First-principles data

Formula, Functional, Total magnetic moment [μB per formula unit]
double perovskite Sr2InTaO6, HSE06, 0.00